Calculations on Pb2CdSn2S5 in R-3m with DFT-HSE06 yield a conventional cell volume (hexagonal axes) of 733.8 Å³ and a number of atoms in the cell of 30. With DFT-PBE, we obtain for InScAlN3 in P3m1 a conventional cell volume (Z = 2) of 165.7 Å³. With rVV10, we obtain for ZrNi6P4 in P-6m2 a conventional cell volume (11 atoms) of 136.7 Å³. With HISS, we obtain for Mn2In3 in P4/m (remark: not the ground state) a conventional cell volume (10 atoms) of 215.2 Å³ and a volume per atom of 21.52 Å³.